DFT results

With r2SCAN+rVV10, we obtain for KAgTe in P4/nmm, No. 129 (remark: without LO-TO splitting) a highest phonon wavenumber at q = 0 (without LO–TO splitting) of 138 1/cm.